Formula; Space group; Case; Theory; Result; observed
ZrTiVMn3; P-3m1, no. 164; -; r²SCAN; incompressibility 73 GPa; -
CoPdMnNi; R3m, no. 160; 1:1 superlattice; SevenNet-l3i5 (machine-learned potential); cell volume per atom 12.6 Å³/atom; -
AgScTe2; P-42_1m, no. 113; -; r²SCAN+rVV10; "elastic tensor component C11 77.0 GPa; elastic tensor component C12 38.4 GPa; elastic tensor component C13 46.7 GPa; elastic tensor component C33 72.9 GPa; elastic tensor component C44 31.9 GPa; elastic tensor component C66 37.4 GPa"; -
Pb; Fm-3m; -; OFR2; incompressibility 50 GPa; bulk modulus 43 GPa (fcc)
BaSr2Ag; Cmcm, no. 63; -; r²SCAN; cell volume per atom 45.9 Å³/atom; -
ZrRhSi; Pnma, no. 62; -; r²SCAN; cell volume per atom 16.0 Å³/atom; -
Th2O(PO4)2; Cmce; holes; HSE06 with spin–orbit coupling; "maximum power factor divided by relaxation time at 300 K 5.0 ×10¹⁰ W/(m K² s); maximum power factor divided by relaxation time at 600 K 9.0 ×10¹⁰ W/(m K² s); maximum power factor divided by relaxation time at 900 K 11 ×10¹⁰ W/(m K² s)"; -
Ta3Os; Pm-3n; spin-orbit: if heavy; the bands' velocities (r²SCAN, with PBEsol's spin-orbit correction); plasma frequency ωp (r²SCAN, with any spin-orbit correction) 4.39 eV; -